Computed values

| Crystal | Space group | Case | Functional | Remark | Result |
|---|---|---|---|---|---|
| intermetallic HfPd14Ag | P4/mmm | neutral missing Pd atom (v_Pd) (site 5 of 5), 32-atom supercell | vdW-DF-cx | - | density of states within about 0.4 eV of the Fermi level 1.140 states/eV per atom |
| Y2Pt4Ga3Si (yttrium platinum gallium silicide) | C222 | - | GGA-PBEsol | doubtful: it relaxed to a cell whose proportions differ from the given one's by over 8% | density of states within about 0.4 eV of the Fermi level 0.431 states/eV per atom |
| WNb5C6 (tungsten niobium carbide) | P-6m2 | - | OFR2 | - | density of states within about 0.4 eV of the Fermi level 0.694 states/eV per atom |
| intermetallic LuIn2 | P6/mmm | - | HSE | - | density of states within about 0.4 eV of the Fermi level 0.320 states/eV per atom |
| Sr2Au2Ge3 (strontium gold germanide) | P21/m | - | r2SCAN+SOC | - | density of states within about 0.4 eV of the Fermi level 0.311 states/eV per atom |
| intermetallic Ag4In5 | C2/m | substitutional Ga on the In site (Ga_In) (10-fold site), on 1 of 15 sublattice sites | HSE | - | density of states within about 0.4 eV of the Fermi level 0.260 states/eV per atom |
| TaMo3S7Se | P3m1 | - | r2SCAN+D3(BJ)+SOC | - | density of states within about 0.4 eV of the Fermi level 0.180 states/eV per atom |
| L12 FePd3 | Pm-3m | substitutional Mn on the Pd site (Mn_Pd), on 1 of 24 sublattice sites | r²SCAN | - | density of states within about 0.4 eV of the Fermi level 0.712 states/eV per atom; spin polarisation near the Fermi level -52.27 %; net spin moment of the cell 39.25 μB; largest spin moment on one atom 4.156 μB |
| intermetallic Ni2PdSn4 | C2/m | - | HSE | - | density of states within about 0.4 eV of the Fermi level 0.280 states/eV per atom |
| WB4 (tungsten boride) | Immm | - | rMGGAC | - | density of states within about 0.4 eV of the Fermi level 0.089 states/eV per atom |
| intermetallic CoCuAuNi2 | P4mm | (1+1) SL | HSE | - | density of states within about 0.4 eV of the Fermi level 0.354 states/eV per atom; spin polarisation near the Fermi level -38.82 %; largest spin moment on one atom 2.228 μB |
| CoNiCu3 | Fmm2 | I4mm order | GGA-PBEsol | - | density of states within about 0.4 eV of the Fermi level 0.710 states/eV per atom; spin polarisation near the Fermi level -47.36 %; largest spin moment on one atom 1.623 μB |
| intermetallic Sc8Hf2Zr | P-1 | - | r²SCAN | - | density of states within about 0.4 eV of the Fermi level 1.467 states/eV per atom |
| Fe5Al2Si (iron aluminum silicide) | Fmmm | - | DFT-LDA | doubtful: the average over energy may be far from the value at the Fermi level itself, and can even change the other way | density of states within about 0.4 eV of the Fermi level 0.912 states/eV per atom |
| W2Fe3Si (tungsten iron silicide) | P63/mmc | substitutional Hf on the W site (Hf_W), x_Hf = 25% | HSEsol | - | density of states within about 0.4 eV of the Fermi level 0.402 states/eV per atom; spin polarisation near the Fermi level 40.94 %; net spin moment of the cell 14.31 μB; largest spin moment on one atom 2.690 μB |
| Ti3MoCo2Si3 (titanium molybdenum cobalt silicide) | Amm2 | substitutional Mn on the Ti site (Mn_Ti) (site 2 of 2), on 1 of 12 sublattice sites | HSE | doubtful: it relaxed to a cell whose proportions differ from the given one's by over 8% | density of states within about 0.4 eV of the Fermi level 0.269 states/eV per atom; spin polarisation near the Fermi level 15.96 %; net spin moment of the cell 15.33 μB; largest spin moment on one atom 3.952 μB |
| intermetallic V3CrMo | Cmcm | - | MS2 | - | density of states within about 0.4 eV of the Fermi level 1.141 states/eV per atom |
| Sc8CoIr | P-1 | - | r2SCAN+rVV10 | - | density of states within about 0.4 eV of the Fermi level 1.045 states/eV per atom; energy of mixing from Sc4Co and Sc4Ir in the I4/m structure -1.734 meV/atom |
| Hf5SnSb2 (hafnium tin antimonide) | C2/c | substitutional Ge on the Sn site (Ge_Sn), on 1 of 4 sublattice sites | HSE | - | density of states within about 0.4 eV of the Fermi level 0.522 states/eV per atom |
| intermetallic Cu3Ni3Sn2 | Fmmm | - | DFT-LDA | - | density of states within about 0.4 eV of the Fermi level 0.508 states/eV per atom |
| Ni2Pd2GeSi | P4/mmm | - | DFT-LDA | - | density of states within about 0.4 eV of the Fermi level 0.471 states/eV per atom |
| intermetallic TaMnIr2 | P4/mmm | substitutional Fe on the Ir site (Fe_Ir), on 1 of 16 sublattice sites | r²SCAN | - | density of states within about 0.4 eV of the Fermi level 0.548 states/eV per atom; spin polarisation near the Fermi level -30.98 %; net spin moment of the cell 31.29 μB; largest spin moment on one atom 3.673 μB |
| ZrTiN2 (zirconium titanium nitride) | C2 | under biaxial strain of -3% in the (010) plane | DFT-LDA | - | density of states within about 0.4 eV of the Fermi level 0.377 states/eV per atom |
| CrB4 (chromium boride) | Pnnm | - | DFT-LDA | - | density of states within about 0.4 eV of the Fermi level 0.125 states/eV per atom |
| W2Ag2CuAl3 | P4mm | - | HSE | doubtful: the average over energy may be far from the value at the Fermi level itself, and can even change the other way | density of states within about 0.4 eV of the Fermi level 0.409 states/eV per atom |
| Ta2NbWSe8 (tantalum niobium tungsten selenide) | Pmm2 | - | LAK | - | density of states within about 0.4 eV of the Fermi level 0.498 states/eV per atom |
| LiCa2RuO6 (lithium calcium ruthenium oxide) | P21/c | - | r²SCAN | - | density of states within about 0.4 eV of the Fermi level 0.336 states/eV per atom; spin polarisation near the Fermi level 82.03 %; largest spin moment on one atom 0.630 μB |
| In3NPSb | P1 | - | mTASK | - | density of states within about 0.4 eV of the Fermi level 0.065 states/eV per atom |
| intermetallic V6CoRh | Pm-3 | - | HSE | - | density of states within about 0.4 eV of the Fermi level 0.553 states/eV per atom; shear modulus (Hill average) 125.7 GPa; Young's modulus (Hill average) 322.2 GPa; elastic constant C11 472.2 GPa; elastic constant C12 133.7 GPa; elastic constant C44 102.8 GPa |
| CaNi3O4 (calcium nickel oxide) | Pm-3n | - | LDA+U | - | density of states within about 0.4 eV of the Fermi level 0.051 states/eV per atom |
| Mg2Cu3Ge (magnesium copper germanide) | P63/mmc | - | GGA-PBEsol | - | density of states within about 0.4 eV of the Fermi level 0.230 states/eV per atom |
| intermetallic TiAl7 | C2/m | - | r²SCAN | - | density of states within about 0.4 eV of the Fermi level 0.463 states/eV per atom |